r²SCAN gives Zr3NiIr2Ga3 in P-62m an energy above the ground-state hull of 0.0 meV per atom, an atomisation energy per atom of 5.81 eV/atom, a density of states at the Fermi level of 0.37 per eV per atom, an unenhanced Sommerfeld coefficient γ of 7.83 mJ/(mol K²), a crystallographic density D_x of 10.3 g/cm3 and an E_form (SOC) of -0.865 eV/atom.

r²SCAN gives Pt5AgZn6 in Cmmm an energy above the ground-state hull of 18 meV per atom, an atomisation energy per atom of 3.88 eV/atom, a density of states at the Fermi level of 0.21 per eV per atom, an unenhanced Sommerfeld coefficient γ of 6.1 mJ/(mol K²), a crystallographic density D_x of 14.23 g/cm3 and an E_form (SOC) of -0.505 eV/atom.

r²SCAN gives Sc2Mg2Ag2AuIn in P-4m2 an energy above the ground-state hull of 23 meV per atom, an atomisation energy per atom of 3.33 eV/atom, a density of states at the Fermi level of 0.47 per eV per atom, an unenhanced Sommerfeld coefficient γ of 8.80 mJ/(mol K²), a crystallographic density D_x of 7.12 g/cm3 and an E_form (SOC) of -0.457 eV/atom.

r²SCAN predicts that Zr3Cu4Si4 in Immm has an energy above the ground-state hull of 0.0 meV per atom, an atomisation energy per atom of 5.29 eV/atom, a density of states at the Fermi level of 0.30 per eV per atom, an unenhanced Sommerfeld coefficient γ of 7.7 mJ/(mol K²) and a crystallographic density D_x of 6.37 g/cm3.

r²SCAN gives FeNiPd in I4mm an energy above the ground-state hull of 70 meV per atom, an atomisation energy per atom of 4.54 eV/atom, a density of states at the Fermi level of 0.65 per eV per atom, an unenhanced Sommerfeld coefficient γ of 4.56 mJ/(mol K²) and a crystallographic density D_x of 9.70 g/cm3.

r²SCAN predicts that TaRuIrGa in I-4m2 has an energy above the ground-state hull of 48 meV per atom, an atomisation energy per atom of 6.66 eV/atom, a density of states at the Fermi level of 0.25 per eV per atom, an unenhanced Sommerfeld coefficient γ of 2.36 mJ/(mol K²), a crystallographic density D_x of 15.22 g/cm3 and an E_form (SOC) of -0.606 eV/atom.

r²SCAN gives NiPd4Se8 in R-3m an energy above the ground-state hull of 67 meV per atom, an atomisation energy per atom of 3.45 eV/atom, a density of states at the Fermi level of 0.22 per eV per atom, an unenhanced Sommerfeld coefficient γ of 6.9 mJ/(mol K²) and a crystallographic density D_x of 6.71 g/cm3.

r²SCAN predicts that Hf2Nb3Si4 in P21/c has an energy above the ground-state hull of 0.0 meV per atom, an atomisation energy per atom of 6.50 eV/atom, a density of states at the Fermi level of 0.32 per eV per atom, an unenhanced Sommerfeld coefficient γ of 6.75 mJ/(mol K²), a crystallographic density D_x of 8.41 g/cm3 and an E_form (SOC) of -0.863 eV/atom.

r²SCAN+rVV10 predicts that Cs4Ce3AgS8 in R-3m has an energy above the ground-state hull of 63 meV per atom, an atomisation energy per atom of 4.48 eV/atom, a density of states at the Fermi level of 0.92 per eV per atom, an unenhanced Sommerfeld coefficient γ of 34.6 mJ/(mol K²) and a crystallographic density D_x of 4.61 g/cm3.

r²SCAN predicts that Sr3Ag2Al9 in Immm has an energy above the ground-state hull of 55 meV per atom, an atomisation energy per atom of 3.34 eV/atom, a density of states at the Fermi level of 0.22 per eV per atom, an unenhanced Sommerfeld coefficient γ of 7.3 mJ/(mol K²) and a crystallographic density D_x of 3.96 g/cm3.

r²SCAN predicts that Sc2MgRh4Zn in R-3m has an energy above the ground-state hull of 3 meV per atom, an atomisation energy per atom of 4.96 eV/atom, a density of states at the Fermi level of 0.41 per eV per atom, an unenhanced Sommerfeld coefficient γ of 7.68 mJ/(mol K²) and a crystallographic density D_x of 8.09 g/cm3.

r²SCAN predicts that KPt2Pb2 in C2/m has an energy above the ground-state hull of 15 meV per atom, an atomisation energy per atom of 3.90 eV/atom, a density of states at the Fermi level of 0.51 per eV per atom, an unenhanced Sommerfeld coefficient γ of 5.95 mJ/(mol K²), a crystallographic density D_x of 10.39 g/cm3 and an E_form (SOC) of -0.282 eV/atom.

r²SCAN predicts that TaW in Pm-3m has an energy above the ground-state hull of 9 meV per atom, an atomisation energy per atom of 8.06 eV/atom, a density of states at the Fermi level of 0.78 per eV per atom, an unenhanced Sommerfeld coefficient γ of 3.68 mJ/(mol K²), a crystallographic density D_x of 18.03 g/cm3 and an E_form (SOC) of -0.096 eV/atom.

r²SCAN predicts that Ti4Cr2In5 in P2/m has an energy above the ground-state hull of 111 meV per atom, an atomisation energy per atom of 3.53 eV/atom, a density of states at the Fermi level of 0.45 per eV per atom, an unenhanced Sommerfeld coefficient γ of 11.6 mJ/(mol K²) and a crystallographic density D_x of 6.91 g/cm3.

r²SCAN predicts that VMo7 in R-3m has an energy above the ground-state hull of 1 meV per atom, an atomisation energy per atom of 5.57 eV/atom, a density of states at the Fermi level of 0.49 per eV per atom, an unenhanced Sommerfeld coefficient γ of 9.20 mJ/(mol K²) and a crystallographic density D_x of 9.79 g/cm3.

r²SCAN predicts that YbAl2Ge2 in P-3m1 has an energy above the ground-state hull of 0.0 meV per atom, an atomisation energy per atom of 3.89 eV/atom, a density of states at the Fermi level of 0.36 per eV per atom, an unenhanced Sommerfeld coefficient γ of 4.20 mJ/(mol K²), a crystallographic density D_x of 5.94 g/cm3 and an E_form (SOC) of -0.497 eV/atom.

r²SCAN gives Cu3Ru4O12 in Im-3 an energy above the ground-state hull of 0.0 meV per atom, an atomisation energy per atom of 4.75 eV/atom, a density of states at the Fermi level of 0.25 per eV per atom, an unenhanced Sommerfeld coefficient γ of 11.2 mJ/(mol K²) and a crystallographic density D_x of 6.61 g/cm3.

r²SCAN predicts that Y3RuPt2InSn2 in Amm2 has an energy above the ground-state hull of 0.0 meV per atom, an atomisation energy per atom of 5.31 eV/atom, a density of states at the Fermi level of 0.70 per eV per atom, an unenhanced Sommerfeld coefficient γ of 14.94 mJ/(mol K²), a crystallographic density D_x of 9.56 g/cm3 and an E_form (SOC) of -0.975 eV/atom.

r²SCAN predicts that HfRu5Al4 in P4/mmm has an energy above the ground-state hull of 31 meV per atom, an atomisation energy per atom of 5.94 eV/atom, a density of states at the Fermi level of 0.70 per eV per atom, an unenhanced Sommerfeld coefficient γ of 16.4 mJ/(mol K²), a crystallographic density D_x of 9.37 g/cm3 and an E_form (SOC) of -0.721 eV/atom.

In the lab, Cu7As (algodonite, orthorhombic) shows a density of 8.6 g/cm³. r²SCAN predicts that Cu7As in Fm-3m has an energy above the ground-state hull of 52 meV per atom, an atomisation energy per atom of 3.72 eV/atom, a density of states at the Fermi level of 0.27 per eV per atom, an unenhanced Sommerfeld coefficient γ of 5.20 mJ/(mol K²) and a crystallographic density D_x of 8.91 g/cm3.

r²SCAN+rVV10 gives Tb4SiBr6 in Pbam an energy above the ground-state hull of 0.0 meV per atom, a density of states at the Fermi level of 0.29 per eV per atom, an unenhanced Sommerfeld coefficient γ of 7.6 mJ/(mol K²) and a crystallographic density D_x of 5.18 g/cm3.

r²SCAN predicts that SrPd2Ga3 in P6/mmm has an energy above the ground-state hull of 61 meV per atom, an atomisation energy per atom of 3.73 eV/atom, a density of states at the Fermi level of 0.49 per eV per atom, an unenhanced Sommerfeld coefficient γ of 7.02 mJ/(mol K²) and a crystallographic density D_x of 7.58 g/cm3.

r²SCAN gives Hf4GeC2 in Cmcm an energy above the ground-state hull of 43 meV per atom, an atomisation energy per atom of 7.26 eV/atom, a density of states at the Fermi level of 0.33 per eV per atom, an unenhanced Sommerfeld coefficient γ of 5.46 mJ/(mol K²), a crystallographic density D_x of 12.31 g/cm3 and an E_form (SOC) of -0.900 eV/atom.

r²SCAN predicts that Zr13S24 in P-1 has an energy above the ground-state hull of 16 meV per atom, an atomisation energy per atom of 5.71 eV/atom, a density of states at the Fermi level of 0.34 per eV per atom, an unenhanced Sommerfeld coefficient γ of 29.2 mJ/(mol K²) and a crystallographic density D_x of 3.82 g/cm3.

r²SCAN gives Ca3Co2Sn7 in Cmmm an energy above the ground-state hull of 80 meV per atom, an atomisation energy per atom of 3.54 eV/atom, a density of states at the Fermi level of 0.60 per eV per atom, an unenhanced Sommerfeld coefficient γ of 16.8 mJ/(mol K²), a crystallographic density D_x of 6.17 g/cm3 and an E_form (SOC) of -0.332 eV/atom.

r²SCAN predicts that Li2PdIn in F-43m has an energy above the ground-state hull of 0.0 meV per atom, an atomisation energy per atom of 2.93 eV/atom, a density of states at the Fermi level of 0.35 per eV per atom, an unenhanced Sommerfeld coefficient γ of 3.32 mJ/(mol K²) and a crystallographic density D_x of 6.08 g/cm3.

r²SCAN predicts that CuGa6 in Cmcm has an energy above the ground-state hull of 86 meV per atom, an atomisation energy per atom of 2.95 eV/atom, a density of states at the Fermi level of 0.35 per eV per atom, an unenhanced Sommerfeld coefficient γ of 5.74 mJ/(mol K²) and a crystallographic density D_x of 6.69 g/cm3.

r²SCAN+rVV10 predicts that RaAgAmS3 in C2/m has an energy above the ground-state hull of 46 meV per atom, an atomisation energy per atom of 4.45 eV/atom, a density of states at the Fermi level of 0.38 per eV per atom, an unenhanced Sommerfeld coefficient γ of 5.40 mJ/(mol K²), a crystallographic density D_x of 7.20 g/cm3 and an E_form (SOC) of -1.685 eV/atom.

r²SCAN predicts that AgS2 in Pa-3 has an energy above the ground-state hull of 0.0 meV per atom, an atomisation energy per atom of 3.01 eV/atom, a density of states at the Fermi level of 0.44 per eV per atom, an unenhanced Sommerfeld coefficient γ of 3.12 mJ/(mol K²) and a crystallographic density D_x of 4.80 g/cm3.

r²SCAN predicts that BiMgRh2O6 in R3 has an energy above the ground-state hull of 91 meV per atom, an atomisation energy per atom of 4.55 eV/atom, a density of states at the Fermi level of 0.43 per eV per atom, an unenhanced Sommerfeld coefficient γ of 10.1 mJ/(mol K²), a crystallographic density D_x of 7.78 g/cm3 and an E_form (SOC) of -1.312 eV/atom.

r²SCAN gives Ti2Co2Ni in Cmcm an energy above the ground-state hull of 94 meV per atom, an atomisation energy per atom of 5.00 eV/atom, a density of states at the Fermi level of 0.57 per eV per atom, an unenhanced Sommerfeld coefficient γ of 6.65 mJ/(mol K²) and a crystallographic density D_x of 7.08 g/cm3.

r²SCAN predicts that Pt4GaGe in P4/mmm has an energy above the ground-state hull of 0.0 meV per atom, an atomisation energy per atom of 5.43 eV/atom, a density of states at the Fermi level of 0.14 per eV per atom, an unenhanced Sommerfeld coefficient γ of 1.98 mJ/(mol K²), a crystallographic density D_x of 15.59 g/cm3 and an E_form (SOC) of -0.476 eV/atom.